Calculated properties

Calculations on MoAl [P4/nmm] with DFT-PBEsol yield a near-Fermi-level density of states (DOS, window half-width ≈ 0.2 eV) of 0.479 states/eV per atom and a mean magnitude of the group velocity on the Fermi surface of 4.242 10⁵ m/s.
With DFT-HSE06, we obtain for V2PdN [R3m] a near-Fermi-level density of states (DOS, window half-width ≈ 0.2 eV) of 0.421 states/eV per atom and a mean magnitude of the group velocity on the Fermi surface of 4.213 10⁵ m/s.
Calculations on a sheet of Ti$_2$PSe$_2$ (2L, parallel, top-layer Se over bottom-layer Ti) with rVV10 yield a near-Fermi-level density of states (DOS, window half-width ≈ 0.2 eV) of 0.426 states/eV per atom and a bilayer E$_{bind}$ per unit area of 0.439 J m⁻².
With vdW-DF2, we obtain for NiPtB2 [Pmn21] a near-Fermi-level density of states (DOS, window half-width ≈ 0.2 eV) of 0.424 states/eV per atom.
With DFT-r2SCAN, we obtain for MgTi$_2$C [R3m, #160] a near-Fermi-level density of states (DOS, window half-width ≈ 0.2 eV) of 0.637 states/eV per atom and a mean magnitude of the group velocity on the Fermi surface of 3.064 10⁵ m/s.
Calculations on the (010) surface of Ta4Pd [Fmmm] (4.5 Å film) with DFT-PBEsol yield a near-Fermi-level density of states (DOS, window half-width ≈ 0.2 eV) of 1.003 states/eV per atom.
With vdW-DF3-opt1, we obtain for Ti$_2$NbGe$_3$ [P$\bar{6}$m2, #187] a near-Fermi-level density of states (DOS, window half-width ≈ 0.2 eV) of 0.618 states/eV per atom.
With MS-B86bl, we obtain for Au$_2$In$_2$Sb [P$\bar{3}$m1, #164] (remark: doubtful) a near-Fermi-level density of states (DOS, window half-width ≈ 0.2 eV) of 0.371 states/eV per atom.